vanadium(V) fluoride (Pnma); r2SCAN+rVV10; electron effective mass along the b axis 2.2 m₀; electron effective mass along [100] 10 m₀
MgNi2F6(10-11) (P-31m); r2SCAN+U; surface ionization energy 8.15 eV
thorium tritelluride (Cmcm); r2SCAN+rVV10; calculated direct gap Eg^dir 0.85 eV; calculated Eg (with SOC) 0.33 eV
ordered Hg0.25Zn0.75(100) (Pm-3m); r²SCAN; surface formation energy 0.17 J/m^2
Sn(BF4)F (Cc); r2SCAN+rVV10; electric field gradient Vzz at Sn -21.1 ×10²¹ V/m²; asymmetry parameter of the electric field gradient at Sn 0.49; electric field gradient Vzz at B -0.47 ×10²¹ V/m²; asymmetry parameter of the electric field gradient at B 0.80; B NQCC (absolute value) 0.460 MHz; frequency of the uppermost B NQR line 0.253 MHz
ordered MoTe1.5Se0.5 (P3m1); r2SCAN with spin–orbit coupling (remark: The undoped crystal's own electrons and holes change the coefficient by 10 μV/K or more up to 10¹⁸ per cm³ at 600 K and up to 10¹⁹ at 900 K, and the second set's often at heavier doping and lower temperature too. Those values, of which some even have their sign reversed, hang on the gap, and on giving electrons and holes the same relaxation time. r2SCAN usually makes a gap too narrow. HSE06 gives these bands a gap of 0.95 eV); σaa/τ at zero doping and T = 300 K 1.5e-05 ×10¹⁸ per Ω m s; σaa/τ at zero doping and T = 600 K 0.022 ×10¹⁸ per Ω m s; σaa/τ at zero doping and T = 900 K 0.31 ×10¹⁸ per Ω m s; intrinsic c-axis conductivity normalised by the relaxation time τ at 600 K 0.0023 ×10¹⁸ per Ω m s; intrinsic c-axis conductivity normalised by the relaxation time τ at 900 K 0.049 ×10¹⁸ per Ω m s
TiFeCoGa (F-43m), holes in the valence band; r2SCAN with spin–orbit coupling (remark: The undoped crystal's own electrons and holes change the coefficient by 10 μV/K or more up to 10¹⁹ per cm³ at 300 K, up to 10²⁰ at 600 K and up to 10²⁰ at 900 K, and the second set's often at heavier doping and lower temperature too. Those values hang on the gap, and on giving electrons and holes the same relaxation time. HSE06 gives these bands a gap of 1.01 eV); Seebeck coefficient at 600 K and a carrier concentration of 1e+18 cm⁻³ 29 μV/K; Seebeck coefficient at 600 K and a carrier concentration of 1e+19 cm⁻³ 37 μV/K; Seebeck coefficient at 600 K and a carrier concentration of 1e+20 cm⁻³ 89 μV/K; Seebeck coefficient at 600 K and a carrier concentration of 1e+21 cm⁻³ 52 μV/K
Ba2YFeO6 (Fm-3m); r2SCAN+U (remark: without LO-TO splitting); highest Γ-point phonon frequency 695 cm-1
ZnSnSeTe (Amm2); r2SCAN+rVV10; density ρ 6.063 g cm⁻³; ⟨dNN⟩ 2.719 Å; lattice parameter a 4.244 Å; b-axis lattice constant 4.045 Å; c-axis length 12.47 Å; average Zn-site bond length (5 nearest neighbors) 2.915 Å
InGa2N2As(100) (Imm2), 5.2 Å thick film; HSE06 (remark: doubtful); calculated min. direct gap 0.295 eV
Pb2Sn2Se2STe (Cm); HSE06; calculated band gap 0.54 eV
H2Cd2O3 (P-3m1); RPA@r2SCAN (remark: doubtful: it includes the strain energy of another functional's geometry); ΔHf -1.14 eV atom⁻¹
ordered Ga0.5Al0.5Te (P-6m2); HSE06 with spin–orbit coupling; intrinsic carrier conc. (T = 600 K) 1e+15 per cm³; intrinsic carrier conc. (T = 900 K) 6.6e+16 per cm³
C16H13ClO2S (P-1), N on O's site, site 2i at 0.16 0.33 0.49, in equilibrium with the phases into which the crystal would decompose; r2SCAN+rVV10 with HSE06 band edges (remark: further charges may be stable); defect formation energy of the 0 charge state for EF at the valence band edge 1.78 eV; defect formation energy of the -1 charge state for EF at the valence band edge 3.28 eV
Al2In2PAsSb2 (Cm), uniaxially strained by -1.5% along [100]; HSE06; lowest zone-center optical phonon frequency (negative if imaginary) 40.04 cm-1
LuYO2(O2) (Cm); r²SCAN; calculated volume deformation potential of the minimum direct band gap -3.11 eV; bulk modulus 164 GPa